Computed values

PBE gives HgLi3 in Fm-3m a volume of the unit cell of 278.7 Å³ and a number of formula units Z of 4.
r2SCAN predicts that GaBSbAs in Pmm2 has a volume of the unit cell of 82.22 Å³, a number of atoms in the cell of 4 and a volume per atom of 20.56 Å³.
r²SCAN0 gives SrCu2O2 in I41/amd a volume of the unit cell of 289.6 Å³ and a number of atoms in the cell of 20.
PBE gives rock-salt MnO in Fm-3m (remark: not the ground state) a volume of the unit cell of 87.75 Å³ and a number of formula units Z of 4.
r²SCAN+rVV10 predicts that Y3Se in P-6m2 has a volume of the unit cell of 116.8 Å³ and a number of atoms in the cell of 4.
PBEsol predicts that Dy2IrNi in Fm-3m has a volume of the unit cell (Z = 4) of 297.3 Å³.
r²SCAN+rVV10 predicts that ThRhBi in F-43m has a volume of the unit cell of 309.5 Å³, a number of atoms in the cell of 12 and a volume per atom of 25.79 Å³.
r²SCAN+U gives columbite NiNb2O6 a volume of the unit cell (Z = 4) of 403.2 Å³.
PBEsol gives Sr4NiAu in P4/mmm a volume of the unit cell of 201.8 Å³ and a number of atoms in the cell of 6.
r2SCAN gives zircon-type LuVO4 in I41/amd a volume of the unit cell of 308.2 Å³ and a number of atoms in the cell of 24.
PBEsol predicts that SnGeC3 in R3m has a volume of the unit cell (hexagonal axes) of 373.3 Å³, a number of formula units Z of 6 and a volume per atom of 12.44 Å³.
r²SCAN+rVV10 gives RuNF2 in P21/c a volume of the unit cell (Z = 8) of 374.1 Å³.